Calculated properties

Formula  Symmetry  Method  Remark  Energy of mixing ΔE_mix (reference states: CsYIn₂Br₆ and CsYIn₂I₆, both in space group R3) [meV atom⁻¹]
In₂YCsI₄Br₂  P1  HSE06  doubtful: it includes the strain energy of another functional's geometry  -2.454